DFT-LDA run on Rb2PdPtO4 in Amm2 finished: unit cell volume (Z = 2) = 314.2 Å³
r²SCAN run on ZrZnGa in Cmmm finished: conventional cell volume = 208.2 Å³, number of atoms in the cell = 12
r²SCAN run on Zr2BSe in R-3m finished: cell volume (hexagonal axes, Z = 3) = 211.6 Å³, volume per atom = 17.63 Å³
GGA-PBE run on Sc2Te in P4/nmm finished: unit cell volume = 137.5 Å³, number of atoms in the cell = 6
r²SCAN+rVV10 run on Cd(NH2)I in Pmm2 finished: volume of the unit cell (5 atoms) = 91.05 Å³
r²SCAN+D3(BJ) run on Li2IrI5Br in Cm finished: conventional cell volume (Z = 2) = 543.7 Å³
r²SCAN+rVV10 run on SrMg2Ga2N4 in Cm finished: unit cell volume = 229.3 Å³, number of atoms in the cell = 18, volume per atom = 12.74 Å³
GGA-PBEsol run on TiB in P21/m finished: conventional cell volume = 41.53 Å³, number of formula units Z = 2, volume per atom = 10.38 Å³
r²SCAN+rVV10 run on ReAl2Si in P42nm finished: unit cell volume = 264.2 Å³, number of atoms in the cell = 16
r²SCAN run on SrCoN in Pnma finished: volume of the conventional unit cell (Z = 4) = 219.1 Å³
PBEsol+U run on anatase-type ZrO2 finished: volume of the conventional unit cell = 171.2 Å³, number of atoms in the cell = 12
r²SCAN run on ZrCrCo4 in F-43m finished: unit-cell volume = 316.1 Å³, number of formula units Z = 4
PET-OMat-S (machine-learned potential) run on Ni7Sn4 in P-6m2 finished: cell volume V = 162.7 Å³, number of atoms in the cell = 11
MACE-MPA-0 (machine-learned potential) run on RbNbO3 in P4mm finished: unit cell volume = 90.00 Å³, number of formula units Z = 1, volume per atom = 18.00 Å³
r²SCAN run on Hf4In3C2 in P3m1 finished: volume of the conventional unit cell (Z = 1) = 167.6 Å³
GGA-PBEsol run on Ba2LaRuO6 in R-3 finished: volume of the unit cell (hexagonal axes) = 463.0 Å³, number of atoms in the cell = 30
r²SCAN run on CaPdSi in P213 finished: conventional cell volume = 256.2 Å³, number of formula units Z = 4, volume per atom = 21.35 Å³
r²SCAN+rVV10 run on Na3CrO3F3 in P1 finished: volume of the unit cell (10 atoms) = 120.5 Å³
PET-MAD-S 1.6 (machine-learned potential) run on TaNb5N6 in Cm finished: volume of the unit cell (24 atoms) = 261.9 Å³
MACE-MPA-0 (machine-learned potential) run on Ta2VSi6 in C222 finished: volume of the unit cell = 251.4 Å³, number of atoms in the cell = 18, volume per atom = 13.97 Å³
HSE06+D3(BJ) run on LaH2I in R-3m finished: unit cell volume (hexagonal axes) = 468.9 Å³, number of formula units Z = 6
revPBE run on δ-NbN finished: unit cell volume = 86.62 Å³, number of formula units Z = 4
r²SCAN run on Be3In2O4 in C2221 finished: volume of the unit cell (Z = 4) = 404.3 Å³
MS-B86bl run on CaZr2SO8 in Cmmm finished: unit cell volume (24 atoms) = 281.0 Å³, volume per atom = 11.71 Å³